Calculated properties

According to PET-MAD-S 1.6 (machine-learned potential), orthorhombic Al<sub>2</sub>InGaPSb<sub>3</sub> (Amm2) has a volume of the conventional unit cell of 453.3 Å³ and a number of formula units Z of 2.
At the PET-OMAD-S (machine-learned potential) level, tetragonal ZrSn<sub>2</sub>Ga (I4/mmm) shows a volume of the conventional unit cell (8 atoms) of 166.1 Å³ and a volume per atom of 20.77 Å³.
According to PET-MAD-S 1.6 (machine-learned potential), β-brass (CuZn) (Pm-3m) has a volume of the conventional unit cell of 24.83 Å³ and a number of formula units Z of 1.
At the PET-OMat-S (machine-learned potential) level, tetragonal Rh<sub>4</sub>Ni<sub>3</sub>Ge (I4/mmm) shows a volume of the conventional unit cell (Z = 2) of 206.2 Å³.
According to PBEsol, rhombohedral ZrNbCN (R3m) has a volume of the conventional unit cell (hexagonal axes, Z = 3) of 137.5 Å³.
At the r2SCAN level, tetragonal NiPt<sub>3</sub>Zn<sub>2</sub> (P4/mmm) shows a volume of the conventional unit cell (Z = 1) of 82.86 Å³.
According to r2SCAN, rhombohedral InN (R3m) has a volume of the conventional unit cell (hexagonal axes, Z = 15) of 469.6 Å³.
At the r2SCAN+rVV10 level, HfGeN2 (R3m) shows a volume of the conventional unit cell (hexagonal axes, Z = 3) of 168.7 Å³ and a volume per atom of 14.06 Å³.
At the PBE level, hexagonal SrPbP (P-6m2) shows a volume of the conventional unit cell of 89.68 Å³, a number of atoms in the cell of 3 and a volume per atom of 29.89 Å³.
According to PBEsol, cubic Te (Pm-3m) has a volume of the conventional unit cell of 31.30 Å³ and a number of atoms in the cell of 1.
According to MACE-MPA-0 (machine-learned potential), rhombohedral Zn<sub>5</sub>CdS<sub>2</sub>Se<sub>4</sub> (R3) has a volume of the conventional unit cell (hexagonal axes, Z = 3) of 846.8 Å³.
At the r2SCAN level, B2 PtAl (Pm-3m) shows a volume of the conventional unit cell of 28.81 Å³ and a number of formula units Z of 1.
At the PBEsol level, BeCu2GeTe2Se2 (C2) shows a volume of the conventional unit cell of 358.1 Å³ and a number of formula units Z of 2.
At the HSE12s level, PtNi3 (R-3m) (remark: doubtful: the cell isn't fully relaxed) shows a volume of the conventional unit cell (hexagonal axes, 12 atoms) of 161.7 Å³.
At the r2SCAN level, hexagonal Pt<sub>6</sub>Ge<sub>2</sub>Si (P-62m) shows a volume of the conventional unit cell of 136.1 Å³, a number of atoms in the cell of 9 and a volume per atom of 15.12 Å³.
At the PBE level, orthorhombic PtCo<sub>2</sub>As<sub>2</sub> (Ibam) shows a volume of the conventional unit cell of 292.6 Å³ and a number of formula units Z of 4.